Calculated properties

monoclinic Ba2Ga3In (Cm) | DFT (r2SCAN) | energy above the convex hull: 43 meV/atom | E_coh: 3.05 eV per atom | density of states at the Fermi energy: 0.16 per eV per atom | bare Sommerfeld coefficient: 2.22 mJ/(mol K²) | crystal density: 6.01 g/cm3
tetragonal AlIn5Mg4 (P4/m) | DFT (r2SCAN) | energy above the convex hull: 47 meV/atom | E_coh: 2.31 eV per atom | density of states at the Fermi energy: 0.38 per eV per atom | bare Sommerfeld coefficient: 8.9 mJ/(mol K²) | crystal density: 5.15 g/cm3
Hf3PdZn2 (P4mm) | DFT (r2SCAN) | energy above the convex hull: 19 meV/atom | E_coh: 4.74 eV per atom | density of states at the Fermi energy: 0.51 per eV per atom | bare Sommerfeld coefficient: 7.26 mJ/(mol K²) | crystal density: 11.87 g/cm3 | formation enthalpy with spin-orbit coupling: -0.384 eV per atom
rhombohedral Co15V2Zr2 (R-3m) | DFT (r2SCAN) | energy above the convex hull: 49 meV/atom | E_coh: 4.91 eV per atom | density of states at the Fermi energy: 0.81 per eV per atom | bare Sommerfeld coefficient: 36.1 mJ/(mol K²) | crystal density: 8.37 g/cm3
Au7Al3 (P63mc) | DFT (r2SCAN) | energy above the convex hull: 21 meV/atom | E_coh: 3.75 eV per atom | density of states at the Fermi energy: 0.30 per eV per atom | bare Sommerfeld coefficient: 7.2 mJ/(mol K²) | crystal density: 13.73 g/cm3 | formation enthalpy with spin-orbit coupling: -0.290 eV per atom
orthorhombic EuPtSn (Pnma) | DFT (r2SCAN) | energy above the convex hull: 0.0 meV/atom | E_coh: 4.73 eV per atom | density of states at the Fermi energy: 0.69 per eV per atom | bare Sommerfeld coefficient: 4.86 mJ/(mol K²) | crystal density: 11.05 g/cm3 | formation enthalpy with spin-orbit coupling: -1.009 eV per atom
Mg14NiSn (P-6m2) | DFT (r2SCAN) | energy above the convex hull: 76 meV/atom | E_coh: 1.99 eV per atom | density of states at the Fermi energy: 0.34 per eV per atom | bare Sommerfeld coefficient: 12.6 mJ/(mol K²) | crystal density: 2.54 g/cm3 | formation enthalpy with spin-orbit coupling: 0.004 eV per atom
orthorhombic AsNiSn (Pmn21) | DFT (r2SCAN) | energy above the convex hull: 30 meV/atom | E_coh: 3.79 eV per atom | density of states at the Fermi energy: 0.28 per eV per atom | bare Sommerfeld coefficient: 2.01 mJ/(mol K²) | crystal density: 7.64 g/cm3 | formation enthalpy with spin-orbit coupling: -0.198 eV per atom
cubic Ba3PdSr (Pm-3m) | DFT (r2SCAN) | energy above the convex hull: 34 meV/atom | E_coh: 2.66 eV per atom | density of states at the Fermi energy: 0.77 per eV per atom | bare Sommerfeld coefficient: 9.10 mJ/(mol K²) | crystal density: 3.83 g/cm3
Sr3Ir4Sn13 (Pm-3n) | DFT (r2SCAN) | energy above the convex hull: 0.0 meV/atom | E_coh: 4.27 eV per atom | density of states at the Fermi energy: 0.50 per eV per atom | bare Sommerfeld coefficient: 23.4 mJ/(mol K²) | crystal density: 8.89 g/cm3 | formation enthalpy with spin-orbit coupling: -0.447 eV per atom
orthorhombic Cu2Ga3Sc2 (Cmcm) | DFT (r2SCAN) | energy above the convex hull: 56 meV/atom | E_coh: 3.96 eV per atom | density of states at the Fermi energy: 0.50 per eV per atom | bare Sommerfeld coefficient: 8.26 mJ/(mol K²) | crystal density: 6.07 g/cm3
tetragonal Fe8O23Sr8 | r²SCAN+U | energy above the convex hull: 2 meV/atom | density of states at the Fermi energy: 0.07 per eV per atom | bare Sommerfeld coefficient: 6.2 mJ/(mol K²) | crystal density: 5.47 g/cm3
rhombohedral Ga2MgRh2Zn2 (R-3m) | DFT (r2SCAN) | energy above the convex hull: 63 meV/atom | E_coh: 3.50 eV per atom | density of states at the Fermi energy: 0.43 per eV per atom | bare Sommerfeld coefficient: 7.07 mJ/(mol K²) | crystal density: 7.95 g/cm3
Y3ZnIn3Ge2 (P-62m) | DFT (r2SCAN) | energy above the convex hull: 79 meV/atom | E_coh: 3.83 eV per atom | density of states at the Fermi energy: 0.36 per eV per atom | bare Sommerfeld coefficient: 7.56 mJ/(mol K²) | crystal density: 6.75 g/cm3
orthorhombic H2Nb3Sn (Ama2) | DFT (r2SCAN) | energy above the convex hull: 10 meV/atom | E_coh: 4.82 eV per atom | density of states at the Fermi energy: 0.32 per eV per atom | bare Sommerfeld coefficient: 4.50 mJ/(mol K²) | crystal density: 8.31 g/cm3 | formation enthalpy with spin-orbit coupling: -0.282 eV per atom
monoclinic Cl2Cu2Se (C2/c) | DFT (r2SCAN) | energy above the convex hull: 34 meV/atom | E_coh: 3.08 eV per atom | density of states at the Fermi energy: 0.51 per eV per atom | bare Sommerfeld coefficient: 6.00 mJ/(mol K²) | crystal density: 4.75 g/cm3